DFT results

[r²SCAN] IrNiSc (Imma): unit-cell volume (Z = 4) = 179.0 Å³, volume per atom = 14.92 Å³